Calculated properties

PdPt<sub>2</sub>Cu<sub>6</sub> [R-3m]; r2SCAN meta-GGA; EFG V<sub>zz</sub> (Pd): -5.27 ×10²¹ V/m²; η of the EFG at Pd: 0.00; magnitude of C<sub>Q</sub>(Pd): 84.1 MHz; highest Pd NQR frequency: 25.2 MHz; EFG V<sub>zz</sub> (Cu): 2.42 ×10²¹ V/m²; η of the EFG at Cu: 0.09
tetragonal silver gallium sulfide; r2SCAN meta-GGA; splitting between the lowest and next conduction bands at the conduction band minimum: 1.56 eV; smallest energy separation to the next band among states near the valence band maximum: 0.22 eV; hole effective mass in the lightest direction: 0.71 m_0; maximum eigenvalue of the hole effective-mass tensor: 1.30 m_0; energy separation between the VBM and the opposite-spin valence band edge: 0.00 eV; vertical energy spacing from the valence band edge to the next band below: 0.28 eV
C<sub>7</sub>H<sub>7</sub>MgNO<sub>6</sub> [C2/c]; r2SCAN+rVV10; interlayer binding energy without relaxation of the isolated layer: 42.5 meV/Å^2; bulk layer spacing d: 3.38 Å; minimum interlayer atom–atom distance: 1.72 Å
FeSi<sub>4</sub>As<sub>4</sub> [P1], oxygen replacing arsenic, 1a site, fractional coordinates 0.76, 0.66, 0.57, growth limit where the defect forms most readily; r2SCAN with HSE06 band edges; formation energy with the Fermi level at midgap: 2.42 eV
ZrCo<sub>4</sub>Al [F-43m]; r2SCAN+SOC; spin magnetisation: 0.80 T
K<sub>2</sub>BaCeO<sub>4</sub> [P2/m]; r2SCAN+SOC; energy separation of the spin-split valence bands: 0.00 meV; valence-band spin-splitting constant: 0.00 eV Å; energy separation of the spin-split conduction bands: 0.00 meV; conduction band spin splitting parameter α<sub>c</sub>: 0.00 eV Å
BaTiP<sub>2</sub> [R-3m], cell parameters taken from BaZrP<sub>2</sub>; vdW-DF-C09 (remark: without LO-TO splitting); highest phonon wavenumber at q = 0 (without LO–TO splitting): 278 cm⁻¹
YAgW<sub>2</sub>O<sub>8</sub> [P-1]; r2SCAN meta-GGA; elastic tensor component C<sub>11</sub>: 194 GPa; elastic tensor component C<sub>12</sub>: 57.4 GPa; elastic tensor component C<sub>13</sub>: 105 GPa; elastic tensor component C<sub>22</sub>: 116 GPa; elastic tensor component C<sub>23</sub>: 54.2 GPa; elastic tensor component C<sub>33</sub>: 229 GPa
Ru<sub>7</sub>In<sub>3</sub> [C2/m]; PET-OMAD-S (machine-learned potential); lowest zone-center optical phonon frequency (negative if imaginary): -83.93 cm⁻¹
Ca5ZnO6 [C2/m], interstitial Zn; r2SCAN with HSE06 band edges (remark: further charges may be stable); number of unpaired spins in charge state +2: 0.00; number of unpaired spins in charge state +1: 1; number of unpaired spins in charge state 0: 0.00
MgVN2 [R-3m], spins ferromagnetic; DFT (PBEsol); E<sub>f</sub>: -1.08 eV per atom
CdAl<sub>4</sub>As<sub>4</sub>Se [R3m], negative charge carriers (e⁻); HSE06+SOC; S at carrier concentration 1e+18 cm⁻³ and T = 300 K: -471 μV/K; S at carrier concentration 1e+19 cm⁻³ and T = 300 K: -277 μV/K; S at carrier concentration 1e+20 cm⁻³ and T = 300 K: -110 μV/K; S at carrier concentration 1e+21 cm⁻³ and T = 300 K: -24 μV/K
ordered Hf<sub>0.5</sub>Ti<sub>0.5</sub>Nb<sub>2</sub>O<sub>4</sub>N<sub>2</sub> [P2<sub>1</sub>]; G0W0@r2SCAN; theoretical minimum direct gap minus fundamental gap from G0W0, excluding exciton binding: 0.06 eV
ordered Hg<sub>0.4</sub>Cd<sub>0.6</sub>S [R3m]; Stillinger-Weber (force field); lowest zone-center optical phonon frequency (negative if imaginary): 39.01 cm⁻¹
Rh<sub>3</sub>GeB [P4/mbm]; r2SCAN meta-GGA; unscreened free-electron (Drude) plasma energy: 1.55 eV; smallest eigenvalue of the unscreened plasma frequency tensor: 1.21 eV; lowest plasmon frequency: 16.16 eV; absorptance averaged over the solar spectrum in the opaque limit: 46 %; luminous transmittance T<sub>lum</sub> for a 10 nm thin film: 20 %; hyperbolic bandwidth: 0.00 eV
Li<sub>2</sub>RaMnV<sub>2</sub>O<sub>8</sub> [P-3]; r2SCAN+SOC; MAE/V: 0.041 MJ/m³; magnetocrystalline anisotropy energy: 0.045 meV per magnetic atom
Cd3Sn2Se2Te3 [C2/m], +1.5% biaxial strain in the (001) plane; HSE06 hybrid DFT; theoretical energy gap: 0.00 eV
Sc<sub>2</sub>MoNi<sub>9</sub> [P4/mmm]; r2SCAN meta-GGA; average imaginary part of the interband relative permittivity (800–2500 nm): 44
C<sub>11</sub>H<sub>10</sub>N<sub>4</sub> [P-1]; r2SCAN+rVV10; electron effective mass at 16° from [01−1]: 0.93 m_0; effective mass of electrons at an angle of 20° to the normal of the (100) plane: 3.1 m_0; electron effective mass at 16° from [111]: 9.5 m_0
Y2Sc2Rh [C2/c]; r2SCAN meta-GGA; μ<sub>0M</sub>: 0.088 T; spin polarization at the Fermi level: 0.0 %
C<sub>6</sub>H<sub>8</sub>AgBrN<sub>2</sub> [P2<sub>1</sub>/c]; r2SCAN+rVV10; number of 1s electrons per hydrogen atom in filled states: 0.6; barycentre of the filled part of the H 1s band referenced to the valence band edge E<sub>v</sub>: -6.44 eV; number of 4p electrons per bromine atom in filled states: 5.6; barycentre of the filled part of the Br 4p band referenced to the valence band edge E<sub>v</sub>: -1.68 eV
Na3Ce3InS8 [R-3m]; r2SCAN+rVV10; mean atoms-in-molecules (AIM) basin volume for Na: 9.3 Å³; mean atoms-in-molecules (AIM) basin volume for Ce: 19.5 Å³; mean atoms-in-molecules (AIM) basin volume for In: 15.6 Å³; mean atoms-in-molecules (AIM) basin volume for S: 33.3 Å³
Ba2AgCuTe2F2 [P-4m2]; r2SCAN meta-GGA; E<sub>f</sub>: -2.15 eV per atom
Ag8Al [I4/mmm]; HSE06 hybrid DFT; E<sub>f</sub>: -0.02 eV per atom